Simulation summary

| Compound | Symmetry | Functional | Remark | ΘCW [K] |
|---|---|---|---|---|
| Y2CoF8 | C2/m | r²SCAN+U | - | -1.4 |
| HgCrSbCl6 | P312 | r²SCAN+U+rVV10 | - | -14 |
| Tl2MnSnTe4 | I-42m | r²SCAN+rVV10 | - | -97 |
| TiNbO4 | I41md | r²SCAN+U | - | 1.2 |
| TiV2 | I4/mmm | DFT-r2SCAN | With all its spins parallel, the crystal lies 99 meV per spin above this order in r2SCAN, which is far less than in the model. So its spins don't follow the model, and none of these values can be relied on | -1130 |
| SrFeIO6 | P312 | DFT-r2SCAN | - | -47 |
| AgFeCr2O8 | P-3m1 | r²SCAN+U | - | 5.6 |
| SrTaF6 | R-3m | DFT-r2SCAN | - | -2.0 |
| Fr3MoCl6 | P-31c | r²SCAN+U+rVV10 | - | -0.55 |
| Ca2Fe2Si2N | C2/m | DFT-r2SCAN | - | -933 |
| InMoSbO6 | P42nm | DFT-r2SCAN | - | -71 |
| NaMnInF6 | P42nm | r²SCAN+U | - | -1.6 |
| Ruddlesden–Popper Gd2Ti2O5S2 | - | DFT-r2SCAN | - | -8.6 |
| Hf2PtCu3 | P4mm | DFT-r2SCAN | - | 61 |
| CuTcCl6 | C2/m | r²SCAN+U+rVV10 | - | -47 |
| Ag4MnSb2S6 | P21/c | DFT-r2SCAN | - | -33 |